Calculated properties

r2SCAN+rVV10+SOC gives Na2Pb2S3 in C2/m (uniaxial [001] strain of +0.75%) a computed band gap Eg of 1.1 eV.